Calculated properties

formula; symmetry; theory; remark; result
RuCoNi2Si8; Cmmm, orthorhombic; PET-OMAD-S (machine-learned potential); -; "conventional cell volume 318.8 Å³; number of formula units Z 2"
CaFe2O4-type calcium gallate; -; r²SCAN; -; conventional cell volume (28 atoms) 288.1 Å³
TiSi6C7; R3m, rhombohedral; GFN1-xTB (tight binding); -; "conventional cell volume (hexagonal axes) 473.5 Å³; number of formula units Z 3"
half-Heusler hafnium nickel tin; -; GGA-PBEsol; doubtful; conventional cell volume (12 atoms) 219.7 Å³
Sr2In3GaO8; R-3m; r2SCAN+rVV10; -; "conventional cell volume (hexagonal axes) 601.3 Å³; number of atoms in the cell 42"
Mn3CdO4; R-3m; r²SCAN; -; conventional cell volume (hexagonal axes, 24 atoms) 274.6 Å³
K3Sr2PuO6; C2/m, monoclinic; r²SCAN; -; "conventional cell volume 418.8 Å³; number of atoms in the cell 24"
Mo4Pt3Ir; Cmm2, orthorhombic; r²SCAN; -; "conventional cell volume 240.1 Å³; number of formula units Z 2"
Ca2Mn7F18; P-1, triclinic; PBE+U; -; conventional cell volume (Z = 1) 383.1 Å³
GaCl3 (gallium trichloride); C2/m, monoclinic; vdW-DF3-opt2; -; "conventional cell volume 453.0 Å³; number of atoms in the cell 16"
Sc4Hf2C3S3; C2/c, monoclinic; r²SCAN; -; conventional cell volume (Z = 4) 726.2 Å³
ZrO2; Pca21; GGA-PBEsol; -; "conventional cell volume (12 atoms) 134.6 Å³; volume per atom 11.22 Å³"
BiGaAl2Se6; C2/c, monoclinic; r2SCAN+rVV10; -; conventional cell volume (Z = 4) 1131 Å³
TlAgSe; Pnma; optB86b-vdW; -; "conventional cell volume 291.4 Å³; number of atoms in the cell 12"
RbMnCoH5; Imma; r²SCAN; -; conventional cell volume (32 atoms) 366.4 Å³
Mg3In2Pb3; Immm, orthorhombic; PET-OMAD-S (machine-learned potential); -; "conventional cell volume 405.1 Å³; number of atoms in the cell 16; volume per atom 25.32 Å³"
PtAu; P-6m2, hexagonal; GGA-PBEsol; -; conventional cell volume (2 atoms) 31.98 Å³
NbSe4; P4/mcc, tetragonal; r²SCAN; -; conventional cell volume (10 atoms) 228.2 Å³
TaPd; P4/nmm; PET-OMAD-S (machine-learned potential); -; "conventional cell volume 64.51 Å³; number of atoms in the cell 4"
Hf3SSe2Te3; P3m1; r2SCAN+D3(BJ); -; conventional cell volume (Z = 1) 246.3 Å³
MgPb2Sn2S5; R3m; PET-OMAD-S (machine-learned potential); -; "conventional cell volume (hexagonal axes, 30 atoms) 695.2 Å³; volume per atom 23.17 Å³"
Sc6In4AlGa; I4/mmm; r²SCAN; -; "conventional cell volume (24 atoms) 506.9 Å³; volume per atom 21.12 Å³"
K3AgI4; P-421c, tetragonal; r2SCAN+rVV10; -; "conventional cell volume 587.7 Å³; number of formula units Z 2; volume per atom 36.73 Å³"
MgZr2Zn; P4mm; WC; -; "conventional cell volume 79.50 Å³; number of formula units Z 1; volume per atom 19.87 Å³"
Hf4Ge3C; Pm-3m, cubic; PET-OMAD-S (machine-learned potential); -; "conventional cell volume (8 atoms) 140.6 Å³; volume per atom 17.57 Å³"
Na7O2Cl3; I4/mmm; r²SCAN; -; conventional cell volume (Z = 2) 453.4 Å³
Ta3Nb5N12; Pm; r²SCAN; -; "conventional cell volume (20 atoms) 200.2 Å³; volume per atom 10.01 Å³"
LaCoIrGe2; I-4m2, tetragonal; r²SCAN; -; "conventional cell volume 179.6 Å³; number of formula units Z 2"
HfW2Mo3C6; P3m1, trigonal; r²SCAN; -; conventional cell volume (12 atoms) 129.1 Å³
U2NSe2; Pnma, orthorhombic; r2SCAN+rVV10; -; "conventional cell volume 456.4 Å³; number of atoms in the cell 20"
WVO4; Cmmm, orthorhombic; GGA-PBE; -; "conventional cell volume 129.9 Å³; number of formula units Z 2"
TaFeB; P-62m, hexagonal; r²SCAN; -; "conventional cell volume 98.73 Å³; number of formula units Z 3"